Computed values

We ran r2SCAN+rVV10 on Sm₂O₂Te (space group #139) and found that its K_0 is 86 GPa.
We ran r2SCAN on TaCoRuCu (space group #47) and found that its elastic stiffness constant C44 is 145 GPa, its elastic stiffness constant C55 is 163 GPa and its elastic stiffness constant C66 is 129 GPa.
When BaIrAgGe (space group #129) is calculated with r2SCAN, the Ba-5d N(E_F) per eV per Ba atom is 0.63, the Ir-5d N(E_F) per eV per Ir atom is 0.27, the Ag-4d N(E_F) per eV per Ag atom is 0.027, the Ge-4s N(E_F) per eV per Ge atom is 0.040 and the Ge-4p N(E_F) per eV per Ge atom is 0.22.
We ran PBEsol on BAl₃P₂As₂ (space group #25) and found that its CBM effective mass is 0.35 m0.
We ran r2SCAN on double perovskite Ba₂ZnMoO₆ and found that its self-trapped electron level depth is 1.18 eV and its self-trapping energy of the electron polaron is 0.36 eV.
We ran HSE06 on Cs₃LiPu₂Cl₉ (space group #164) and found that its calculated bandgap E_g for a single spin orientation is 6.64 eV.
When amorphous Al72Si23Y5 oxide is calculated with HSE06 (remark: a learned potential made the glass), the calculated band gap including tail states is 5.395 eV.
We ran PBEsol on a neutral Mo antisite on the Pt site in MoCo₄Pt (space group #216) (cell size N_atoms = 24) and found that its density of states within about 0.4 eV of the Fermi energy is 1.516 states/eV per atom, its spin polarisation in the vicinity of the Fermi level is -29.86 %, its total magnetic moment per cell is 9.295 μ_B and its highest spin moment of any atom is 0.644 μ_B.